Simulation summary

formula; symmetry; theory; remark; result
Ba2OsP2; I4/mmm, tetragonal; MACE-MPA-0 (machine-learned potential); -; "conventional cell volume 313.9 Å³; number of formula units Z 2; volume per atom 31.39 Å³"
MgV2Cl6; C2/m; HSE06+D3(BJ); not the ground state; "unit-cell volume 379.2 Å³; number of atoms in the cell 18; volume per atom 21.07 Å³"
silica; I-42d, tetragonal; r2SCAN; -; "cell volume 178.6 Å³; number of formula units Z 4"
tetragonal bismuth oxyiodide; -; r2SCAN+D4; -; "volume of the unit cell 149.2 Å³; number of atoms in the cell 6"
Hf2SiGeO8; I-4; PBEsol; -; "cell volume 237.7 Å³; number of formula units Z 2"
K2Ag2TiS4; C222, orthorhombic; PBEsol; -; volume of the unit cell (18 atoms) 435.3 Å³
Cu3Bi2; P-3m1; PBE; -; "volume of the unit cell 110.2 Å³; number of atoms in the cell 5; volume per atom 22.04 Å³"
Ba2NiTiO6; P-3m1, trigonal; r2SCAN+U; -; volume of the unit cell (Z = 1) 139.9 Å³